First-principles data

1. ZrCo2Si2 (I4/mmm): r²SCAN elastic tensor component C11 345 GPa, elastic tensor component C12 129 GPa, elastic tensor component C13 124 GPa, elastic tensor component C33 354 GPa, elastic tensor component C44 129 GPa, elastic tensor component C66 148 GPa
2. Nd3SbO7 (Cmcm, no. 63): r²SCAN highest lattice vibrational frequency 733 cm-1, first moment of the normalized phonon density of states 320 cm-1, Debye temp. (from avg. phonon frequency) 615 K, largest gap in the phonon spectrum 12 cm-1, vibrational energy at 0 K 59.6 meV atom⁻¹, c_V(298 K) 0.329 J/g·K
3. Sc4PtZn3 (Pmmm): r²SCAN elastic tensor component C11 142 GPa, elastic tensor component C12 74.5 GPa, elastic tensor component C13 76.9 GPa, elastic tensor component C22 173 GPa, elastic tensor component C23 31.2 GPa, elastic tensor component C33 177 GPa
4. Pr5C2Cl9 (P-1, no. 2): r²SCAN modulus of rigidity 18.3 GPa, Young modulus 47.5 GPa, lateral contraction ratio ν 0.30, ρ_calc 4.45 g/cm3, bulk modulus of elasticity 36.0 GPa, elastic anisotropy index Aᵁ 0.88
5. C7H6BrN5 (P-1): r2SCAN+rVV10 cell volume per atom 11.0 Å^3/atom
6. RuPdF6 (R-3, no. 148): r2SCAN shifted to the HSE06 gap theoretical absorption threshold measured from the band-gap energy 0.06 eV, direct absorption onset at α = 10 μm⁻¹ 2.82 eV, linear absorption coefficient (direct transitions, 589 nm) 0.00 per μm, limiting efficiency of a 0.5-micrometre-thick solar cell based on the direct absorption spectrum 14.3 %
7. LaZnC (C2/m): r²SCAN bulk elastic modulus 65 GPa
8. Zr2NaCl6 (P-31m, no. 162): HSE (remark: doubtful: it includes the strain energy of another functional's geometry) formation energy per atom -1.71 eV per atom
9. Fe5LaP3 (Cmcm, no. 63): r²SCAN total magnetic moment per atom 1.38 μB per atom
10. Co5CrTi6 (Cmmm, no. 65): r²SCAN total magnetic moment per atom 0.25 μB per atom
11. K3LiSiO4 (P21/c): r²SCAN elastic tensor component C46 -3.8 GPa
12. Mn2ZnN (Cmcm), (110) surface: r²SCAN work function 4.23 eV
13. Rb2BaUSe4 (P2/m): r2SCAN+rVV10 V_zz at the Ba nucleus -7.85 ×10²¹ V/m², asymmetry parameter of the electric field gradient at Ba 0.90, abs(C_Q) for Ba 44.8 MHz, highest Ba NQR frequency 25.2 MHz
14. ZnCN2 (I-42d, no. 122), chromium at the zinc position: HSE zero-phonon line for electron capture in charge state +1 3.09 eV, lattice reorganization energy λ (e⁻ capture, initial q = +1) 0.86 eV, average phonon energy ⟨ħω⟩ for electron trapping at a defect of charge +1 104 meV, lower bound to the Huang-Rhys S factor for electron capture at a centre in charge state +1 8.3, luminescence band maximum for radiative capture of an electron by the defect with charge +1 2.22 eV
15. Ir3Rh3Fe2 (Pmmm, no. 47): r²SCAN total magnetic moment per atom 0.00 μB per atom
16. PtBa5Sb2 (Pnma, no. 62): r2SCAN+rVV10 nearest-neighbour Ba–Pt distance 3.07 Å, nearest-neighbour Ba–Sb distance 3.52 Å